Simulation summary

* rutile SnO2 (space group P42/mnm, no. 136), temperature: 300: HSE06 c-axis lattice thermal conductivity at room temperature from the Boltzmann transport equation with HSE06 61.29 W/m·K [experiment: thermal conductivity 51.4 W/(m K) (tetragonal, single crystal, along c, 298 K, laser flash)]
* LaInPo2 (space group Amm2): r2SCAN r2SCAN band gap before spin-orbit correction 0.29 eV
* B1 Dy5 Ge3 (space group P63/mcm, no. 193): r2SCAN per-atom electron population of the occupied B(2p) states 2.3, centroid of the occupied B 2p PDOS (E_F = 0) -1.28 eV
* LaIr5 in contact with AlGaN2(0001): r2SCAN interfacial energy σ 0.15 J/m^2
* Nb5Rh (space group C2/m): r2SCAN shear modulus 67 GPa, Young's modulus E 179 GPa
* F6 Pb1 Zn1 (space group R-3, no. 148), uniaxial strain ∥ [1-100]: +2%: HSE06 softest optical mode frequency at q = 0 (negative if unstable) 79.77 cm^-1
* Y2CoIn (space group P4/mmm): r2SCAN λ_dip (reflectance) 610 nm, reflectance at the dip minimum 44 %
* As2 Cu1 Na3 Rb2 (space group P63/mmc, no. 194): r²SCAN+rVV10 EFG tensor eigenvalue V_zz for Rb -0.76 ×10²¹ V/m², electric field gradient asymmetry η at the rubidium nucleus 0.00, absolute value of eQV_zz/h at the rubidium nucleus 2.44 MHz, highest ν_NQR(Rb) 1.22 MHz, EFG tensor eigenvalue V_zz for Cu -8.73 ×10²¹ V/m², electric field gradient asymmetry η at the copper nucleus 0.00
* film of YGe(010) on K2Te(111), fit 2: r²SCAN+rVV10 with HSE06 band edges (remark: this method failed a lab check: a barrier's change between two metals on one substrate) barrier height Φ_Bn 1.23 eV, barrier height Φ_Bp 1.55 eV
* Al1 Bi1 Ca1 O1 (space group P63mc, no. 186): PBEsol softest optical mode frequency at q = 0 (negative if unstable) 43.71 cm^-1
* Ca2PdIn6 (space group P-3m1): r2SCAN hyperbolic spectral bandwidth Δ(ħω) 0.00 eV, mean ε2 over 800–2500 nm (interband only, no Drude term) 53
* Ag(111) on AlSb(111)B, fit 2: r²SCAN+rVV10 (remark: this method failed a lab check: work of separation) interfacial work of separation 1.35 J/m^2